First-principles data

1. Ni (I4/mmm, #139): CHGNet 0.3.0 (machine-learned potential) volume of the conventional unit cell 21.75 Å³, number of atoms in the cell 2
2. Li6Mg3Zn (P21/m, #11): r²SCAN volume of the conventional unit cell (20 atoms) 376.0 Å³
3. LaI (P63/mmc, #194): r²SCAN volume of the conventional unit cell 134.0 Å³, number of atoms in the cell 4, volume per atom 33.50 Å³
4. TbPt3Ge4 (C2/m, #12): r²SCAN volume of the conventional unit cell 573.8 Å³, number of formula units Z 4
5. Fe2PtNi2 (R-3m): EAM (force field) volume of the conventional unit cell (hexagonal axes, Z = 3) 176.2 Å³
6. Sr2La2CoFeO8 (Pm, #6): r2SCAN+U volume of the conventional unit cell 187.0 Å³, number of atoms in the cell 14
7. AgPoBr4 (Cccm): r2SCAN+rVV10 volume of the conventional unit cell (Z = 4) 761.5 Å³
8. CuMn3(PO4)4 (Pm, #6): r2SCAN+U volume of the conventional unit cell 267.4 Å³, number of atoms in the cell 24
9. CoAlSi (I4/mmm, #139): r²SCAN volume of the conventional unit cell 164.0 Å³, number of atoms in the cell 12, volume per atom 13.67 Å³
10. Y4As3Sb (Cmmm, #65): GGA-PBEsol volume of the conventional unit cell 398.2 Å³, number of formula units Z 2
11. Sc3AsSe6 (C2/c, #15): r2SCAN+rVV10 volume of the conventional unit cell 970.4 Å³, number of atoms in the cell 40
12. ZnSnSbAs (Cc, #9): r²SCAN volume of the conventional unit cell (16 atoms) 452.2 Å³
13. ZrZnGa2 (P4/mmm, #123): PET-OMat-S (machine-learned potential) volume of the conventional unit cell 67.75 Å³, number of formula units Z 1
14. LaNi2Ge3 (I4/mmm, #139): r²SCAN volume of the conventional unit cell (24 atoms) 421.2 Å³, volume per atom 17.55 Å³
15. PaVO5 (Pbcm, #57): r²SCAN volume of the conventional unit cell 376.9 Å³, number of formula units Z 4
16. Ti2RhPtAl2 (P-6m2, #187): OFR2 volume of the conventional unit cell (6 atoms) 88.54 Å³
17. C5H5Br5 (P21/c, #14): rVV10 volume of the conventional unit cell 960.6 Å³, number of formula units Z 4
18. AlB2-type YSi2: GGA-PBEsol volume of the conventional unit cell 55.74 Å³, number of formula units Z 1
19. TiSnSi2O8 (C2): MACE-MPA-0+D3(BJ) (machine-learned potential) (remark: doubtful: the cells may differ in a second way, such as a distortion that only some of them made, so their differences needn't come from the stated change) volume of the conventional unit cell 429.4 Å³, number of atoms in the cell 24
20. Ag3SbS2Se2 (C2, #5): PET-OMAD-S (machine-learned potential) volume of the conventional unit cell 398.1 Å³, number of formula units Z 2
21. PbLa2O2 (I4/mmm, #139): r²SCAN volume of the conventional unit cell 243.1 Å³, number of atoms in the cell 10
22. Ca2LaN2 (R-3m, #166): r2SCAN+rVV10 volume of the conventional unit cell (hexagonal axes) 330.6 Å³, number of formula units Z 3
23. Y2Si (I4/mcm, #140): MACE-MPA-0 (machine-learned potential) volume of the conventional unit cell 306.4 Å³, number of formula units Z 4
24. FeCoPd2 (Fm-3m, #225): GGA-PBEsol volume of the conventional unit cell 210.2 Å³, number of atoms in the cell 16